We ran AMSET without the carriers' screening of phonons (r2SCAN's bands fitted to HSE06's, with spin-orbit coupling) on In2AgNaSe4 in P2/c and found that its p-type carrier mobility at 600 K computed with AMSET is 10 cm²/Vs, its AMSET power factor S²σ at optimal hole doping at 600 K is 16.5 μW/(cm K²), its p-type Seebeck coefficient S (10¹⁹ cm⁻³, 600 K, AMSET) is 475 μV K⁻¹, its p-type zT_max at 600 K for an assumed κ_lat is 0.71, its hole mobility μ_h at 600 K along the second-highest-mobility axis (AMSET) is 14 cm²/Vs and its 1/τ_POP (holes, pure crystal, 600 K) is 254.0 per ps.

When cubic antiperovskite BiSr3N is calculated with AMSET without the carriers' screening of phonons (r2SCAN's bands fitted to HSE06's, with spin-orbit coupling), the p-type carrier mobility at 600 K computed with AMSET is 61 cm²/Vs, the AMSET power factor S²σ at optimal hole doping at 600 K is 4.6 μW/(cm K²), the p-type Seebeck coefficient S (10¹⁹ cm⁻³, 600 K, AMSET) is 219 μV K⁻¹, the p-type zT_max at 600 K for an assumed κ_lat is 0.23, the hole mobility μ_h at 600 K along the second-highest-mobility axis (AMSET) is 61 cm²/Vs and the 1/τ_POP (holes, pure crystal, 600 K) is 130.2 per ps.

We ran AMSET without the carriers' screening of phonons (r2SCAN's bands fitted to HSE06's, with spin-orbit coupling) on tetraindium triselenide in Pnnm and found that its p-type carrier mobility at 600 K computed with AMSET is 39 cm²/Vs, its AMSET power factor S²σ at optimal hole doping at 600 K is 3.6 μW/(cm K²), its p-type Seebeck coefficient S (10¹⁹ cm⁻³, 600 K, AMSET) is 241 μV K⁻¹, its p-type zT_max at 600 K for an assumed κ_lat is 0.20, its hole mobility μ_h at 600 K along the second-highest-mobility axis (AMSET) is 23 cm²/Vs and its 1/τ_POP (holes, pure crystal, 600 K) is 134.6 per ps.

We ran AMSET without the carriers' screening of phonons (r2SCAN's bands fitted to HSE06's, with spin-orbit coupling) on Al2Te3 in Cc and found that its p-type carrier mobility at 600 K computed with AMSET is 10 cm²/Vs, its AMSET power factor S²σ at optimal hole doping at 600 K is 5.0 μW/(cm K²), its p-type Seebeck coefficient S (10¹⁹ cm⁻³, 600 K, AMSET) is 401 μV K⁻¹, its p-type zT_max at 600 K for an assumed κ_lat is 0.26, its hole mobility μ_h at 600 K along the second-highest-mobility axis (AMSET) is 6 cm²/Vs and its 1/τ_POP (holes, pure crystal, 600 K) is 168.7 per ps.